Calculations on sulvanite NbCu₃Te₄ in No. 215 with r2SCAN meta-GGA yield a Frohlich coupling (hole) of 0.079 and a Frohlich coupling (electron) of 0.12.
With r2SCAN meta-GGA, we obtain for HgP2 in Pna21 a Frohlich coupling (hole) of 0.53 and a Frohlich coupling (electron) of 0.29.